Calculated properties

Within DFT (r2SCAN), YClF2 (Cmcm, #63) is found to have an E above hull of 6 meV/atom, an atomisation energy per atom of 5.65 eV atom⁻¹ and a calculated density of 4.28 g cm⁻³.